formula, symmetry, method, result
rhombohedral SnInScZnO6, No. 146, r²SCAN, "volume of the conventional unit cell (hexagonal axes, Z = 3) 353.4 Å³"
rhombohedral OsLiF6, No. 148, PET-OMat-S (machine-learned potential), "volume of the conventional unit cell (hexagonal axes, 24 atoms) 333.3 Å³; volume per atom 13.89 Å³"
rhombohedral ZnNaTeH, No. 166, PET-OMat-S+D3(BJ) (machine-learned potential), volume of the conventional unit cell (hexagonal axes) 498.4 Å³; number of formula units Z 6
D03 triiron aluminide, -, DFT-LDA, volume of the conventional unit cell (Z = 4) 174.1 Å³; volume per atom 10.88 Å³